When monoclinic SrSn₂Bi₂ (space group P2₁/m, #11) is calculated with r2SCAN+rVV10, the E_f is -0.35 eV/atom.
When NaLi2PdCl6 (space group P1) is calculated with HSE06 hybrid DFT, the maximum magnitude of the atomic-sphere moment μ(Pd) is 0.56 μ_B and the maximum magnitude of the atomic-sphere moment μ(Cl) is 0.15 μ_B.
When monoclinic CoAlSi (space group P2₁/m, #11) is calculated with DFT-LDA, the density of electronic states g(E) within roughly 0.2 eV on either side of the Fermi level is 0.480 states/eV per atom.
We ran r2SCAN meta-GGA on the (10-11) surface of RhTc2O6 (space group P-31m) and found that its surface energy σ is 1.28 J/m^2.
We ran r2SCAN with HSE06 band edges on a substitutional F impurity at the O site (FO) in tetragonal Ba₂HfTiO₆ (space group P4mm, #99) (Wyckoff position 1b at (0.5, 0.5, 0.96), most favourable chemical potential limit for the defect) (remark: further charges may be stable) and found that its formation energy (charge +1, Fermi level at VBM) is -3.46 eV and its formation energy (charge 0, Fermi level at VBM) is 0.02 eV.
When orthorhombic Nb₂Mn₃Pd (space group Ama2, #40) is calculated with r2SCAN meta-GGA, the E_f is -0.10 eV/atom.
We ran GGA-PBEsol on C15b Laves phase MgCu₄Sn and found that its lowest optical phonon frequency at Γ (imaginary shown as negative) is 74.14 cm-1.
We ran HSE06 hybrid DFT on Cu at an interstitial site (Cuᵢ) in Sr₂₀Ti₂₀O₆₀ glass (at.%) (remark: this method missed its lab check; a learned potential made the glass; only 2 of 6 sites gave a value) and found that its spread (1σ) across sites of the vertical defect level above Ev for charge 0 to +1 is 0.17 eV and its spread (1σ) across sites of the vertical defect level above Ev for charge -1 to 0 is 0.26 eV.